Calculated properties

r2SCAN predicts that CuAg2SiS4 (I-4) has an EFG tensor eigenvalue Vzz for S of 8.33 ×10²¹ V/m², an electric field gradient asymmetry η at the sulfur nucleus of 0.17, an absolute value of the nuclear quadrupole coupling constant of sulfur of 14.0 MHz and a highest S NQR frequency of 7.02 MHz.
r2SCAN+rVV10 predicts that YPSe2S2 (P-1) has an EFG tensor eigenvalue Vzz for Y of -3.27 ×10²¹ V/m², an electric field gradient asymmetry η at the yttrium nucleus of 0.56, an EFG tensor eigenvalue Vzz for P of -1.88 ×10²¹ V/m² and an electric field gradient asymmetry η at the phosphorus nucleus of 0.40.
r2SCAN+rVV10 predicts that U2LaK3Te6 (C2/m) has an EFG tensor eigenvalue Vzz for La of 1.78 ×10²¹ V/m², an electric field gradient asymmetry η at the lanthanum nucleus of 0.05, an absolute value of the nuclear quadrupole coupling constant of lanthanum of 8.89 MHz and a highest La NQR frequency of 1.90 MHz.
r2SCAN predicts that ordered SrCu2As0.5P1.5 (P-4m2) has an EFG tensor eigenvalue Vzz for Sr of 1.65 ×10²¹ V/m², an electric field gradient asymmetry η at the strontium nucleus of 0.03, an absolute value of the nuclear quadrupole coupling constant of strontium of 12.2 MHz, a highest Sr NQR frequency of 2.03 MHz, an EFG tensor eigenvalue Vzz for As of -20.6 ×10²¹ V/m² and an electric field gradient asymmetry η at the arsenic nucleus of 0.00.
r2SCAN predicts that Ca6AuZn (I4/mmm) has an EFG tensor eigenvalue Vzz for Zn of -1.17 ×10²¹ V/m², an electric field gradient asymmetry η at the zinc nucleus of 0.00, an absolute value of the nuclear quadrupole coupling constant of zinc of 3.45 MHz and a highest Zn NQR frequency of 1.03 MHz.
r2SCAN+rVV10 predicts that AgLaCaSe3 (Cmcm) has an EFG tensor eigenvalue Vzz for Ag of 3.35 ×10²¹ V/m², an electric field gradient asymmetry η at the silver nucleus of 0.05, an EFG tensor eigenvalue Vzz for Ca of -1.66 ×10²¹ V/m², an electric field gradient asymmetry η at the calcium nucleus of 0.33, an absolute value of the nuclear quadrupole coupling constant of calcium of 1.64 MHz and a highest Ca NQR frequency of 0.347 MHz.
r2SCAN gives Sn4GaAg3Ca2 (P-4m2) an EFG tensor eigenvalue Vzz for Ca of 1.15 ×10²¹ V/m², an electric field gradient asymmetry η at the calcium nucleus of 0.37, an absolute value of the nuclear quadrupole coupling constant of calcium of 1.14 MHz, a highest Ca NQR frequency of 0.241 MHz, an EFG tensor eigenvalue Vzz for Ga of -3.30 ×10²¹ V/m² and an electric field gradient asymmetry η at the gallium nucleus of 0.00.
r2SCAN gives CoMn5 (Cmmm) an EFG tensor eigenvalue Vzz for Co of 0.53 ×10²¹ V/m², an electric field gradient asymmetry η at the cobalt nucleus of 0.84, an absolute value of the nuclear quadrupole coupling constant of cobalt of 5.43 MHz and a highest Co NQR frequency of 1.08 MHz.
r2SCAN gives Ga3FeZr3Ge2 (P-62m) an EFG tensor eigenvalue Vzz for Zr of -1.96 ×10²¹ V/m², an electric field gradient asymmetry η at the zirconium nucleus of 0.81, an absolute value of the nuclear quadrupole coupling constant of zirconium of 8.34 MHz, a highest Zr NQR frequency of 2.28 MHz, an EFG tensor eigenvalue Vzz for Fe of 1.61 ×10²¹ V/m² and an electric field gradient asymmetry η at the iron nucleus of 0.00.
r2SCAN gives VMn3Mg2S8 (C2/m) an EFG tensor eigenvalue Vzz for Mg of -0.54 ×10²¹ V/m², an electric field gradient asymmetry η at the magnesium nucleus of 0.82, an absolute value of the nuclear quadrupole coupling constant of magnesium of 2.62 MHz, a highest Mg NQR frequency of 0.714 MHz, an EFG tensor eigenvalue Vzz for V of -5.78 ×10²¹ V/m² and an electric field gradient asymmetry η at the vanadium nucleus of 0.63.
r2SCAN gives Ca3Y3MnS8 (R-3m) an EFG tensor eigenvalue Vzz for Mn of 0.20 ×10²¹ V/m², an electric field gradient asymmetry η at the manganese nucleus of 0.00, an absolute value of the nuclear quadrupole coupling constant of manganese of 1.58 MHz and a highest Mn NQR frequency of 0.475 MHz.
r2SCAN gives MgNb2Rh2 (P4/mbm) an EFG tensor eigenvalue Vzz for Mg of 0.90 ×10²¹ V/m², an electric field gradient asymmetry η at the magnesium nucleus of 0.00, an absolute value of the nuclear quadrupole coupling constant of magnesium of 4.33 MHz, a highest Mg NQR frequency of 1.30 MHz, an EFG tensor eigenvalue Vzz for Nb of 6.91 ×10²¹ V/m² and an electric field gradient asymmetry η at the niobium nucleus of 0.57.
r2SCAN predicts that K8Cr4UO24N2 (P-1) has an EFG tensor eigenvalue Vzz for U of 86.2 ×10²¹ V/m², an electric field gradient asymmetry η at the uranium nucleus of 0.11, an EFG tensor eigenvalue Vzz for N of -0.153 ×10²¹ V/m², an electric field gradient asymmetry η at the nitrogen nucleus of 0.34, an absolute value of the nuclear quadrupole coupling constant of nitrogen of 0.076 MHz and a highest N NQR frequency of 0.063 MHz.
r2SCAN+U predicts that chromium dichloride (Pnnm) has an EFG tensor eigenvalue Vzz for Cr of -3.83 ×10²¹ V/m², an electric field gradient asymmetry η at the chromium nucleus of 0.16, an absolute value of the nuclear quadrupole coupling constant of chromium of 13.9 MHz, a highest Cr NQR frequency of 6.98 MHz, an EFG tensor eigenvalue Vzz for Cl of -9.60 ×10²¹ V/m² and an electric field gradient asymmetry η at the chlorine nucleus of 0.05.
r2SCAN+U+rVV10 predicts that Co2Fr3Cl8 (R-3m) has an EFG tensor eigenvalue Vzz for Co of 7.86 ×10²¹ V/m², an electric field gradient asymmetry η at the cobalt nucleus of 0.10, an absolute value of the nuclear quadrupole coupling constant of cobalt of 79.9 MHz and a highest Co NQR frequency of 17.1 MHz.
r2SCAN gives IrRu2LaB2 (Cmmm) an EFG tensor eigenvalue Vzz for La of 38.3 ×10²¹ V/m², an electric field gradient asymmetry η at the lanthanum nucleus of 0.05, an absolute value of the nuclear quadrupole coupling constant of lanthanum of 191 MHz, a highest La NQR frequency of 40.8 MHz and an electric field gradient asymmetry η at the ruthenium nucleus of 0.39.